compound & space group & theory & theoretical density [g/cm^3] & energy above the convex hull of competing phases [meV atom⁻¹] & energy of cohesion [eV per atom] \\
\hline
CsNb9S18 & P-6m2 & DFT-r2SCAN & 3.19 & 8 & 5.27 \\